Simulation summary

## ThLa$_{3}$Si$_{8}$ (space group C222, No. 21)
Eliashberg theory (on r²SCAN's linear response, with PBEsol's spin-orbit correction) results
clean-limit coherence length (r2SCAN, with any SOC correction): 167 nm
λ × mean-squared phonon energy from r2SCAN (SOC correction included, if any): 400 meV²
Allen-Dynes logarithmic average frequency ω$_{ln}$ (r2SCAN, any SOC correction included): 18.5 meV